Ra₃Hf₂O₇ (radium hafnium oxide) [#139] | r2SCAN | VB1–VB2 splitting 0.00 eV
Li₂Ti₂CoIrSi₂ [#115] | r2SCAN | VB1–VB2 splitting 0.07 eV